We ran r2SCAN on Pr$_{2}$Pd$_{2}$O$_{7}$ [Fd$\bar{3}$m] and found that its d$_{NN}$(Pd–O) is 2.03 angstrom and its d$_{NN}$(Pr–O) is 2.26 angstrom.
We ran r2SCAN on La4ScMg5 [P4/mmm] and found that its E$_{form}$ is -0.1 eV/atom.